DFT results

r2SCAN predicts that Co2Pd2Pt5 in P-1 has a Co spin moment magnitude (with SOC) of 2.28 μ_B, a Pd spin moment magnitude (with SOC) of 0.29 μ_B, a Pt spin moment magnitude (with SOC) of 0.35 μ_B and a total spin moment (SOC included) of 6.62 μB per formula unit. r2SCAN predicts that Hf3Cu4 in #139 has a ΔHf of -0.15 eV atom⁻¹. r2SCAN predicts that PtCuAl3 in P3m1 has a volume per atom of 15.4 Å³/atom. r2SCAN gives LuTc4Ge2 in Cmmm an absorption cross section per unit volume of a small sphere in water from 400 to 700 nm of 6.9 μm²/μm³ and an absorption cross section per unit volume of a small sphere in water from 700 to 1350 nm of 4.7 μm²/μm³. r2SCAN predicts that Hf2ZrN in #194 has a density of 10.96 g/cm3, a signed distance to the hull of all other phases (positive above) of 88 meV per atom, an energy of cohesion of 6.76 eV atom⁻¹ and a D(EF) of 0.83 per eV per atom. r2SCAN+rVV10 gives Na2GeSe3 in #14 a mn* at 2° to the bc-plane normal of 0.36 m0, a b-axis electron effective mass of 0.48 m0 and an effective mass of electrons at an angle of 2° to the crystallographic c axis of 0.61 m0. r2SCAN gives Cs2CrO4(100) surface in #62 (Cs termination above O) an E_surf of 0.28 J/m2. r2SCAN predicts that Hf6MoIn5 in #65 has an occupation n_5p per In atom of 2.3 and a DOS-weighted average of E − EF over occupied In 5p states of -2.98 eV. HSE06 gives Co on Mg's site in CaMg2N2 in P-3m1 a (2+/+) level relative to the valence band maximum of 0.26 eV, a (2+/+) level's depth below the conduction band minimum of 2.99 eV, a (+/0) level relative to the valence band maximum of 0.39 eV, a donor ionization energy (+/0) of 2.87 eV, an acceptor ionization energy (0/−) of 2.66 eV and a (0/−) level's depth below the conduction band minimum of 0.59 eV. r2SCAN with HSE06 band edges predicts that a largely disordered Mg3V/amorphous hafnium oxide gate stack (remark: a learned potential made the glass; doubtful) has a hole Schottky barrier of 4.567 eV. r2SCAN predicts that Mo2Al2C in P63/mmc has a basal-plane ρe-ph at 300 K of 18.57 μΩ-cm, a phonon-limited electrical resistivity ρc at 300 K of 388.2 μΩ-cm, a λe-ph of 0.347 and an electron MFP at 300 K of 6.643 nm. r2SCAN+rVV10 gives Im-3m Fe(110) on I4/mmm Ba4As2O(001) a minimum distance across the interface d_min of 2.59 angstrom and an interface dipole of 2.81 eV.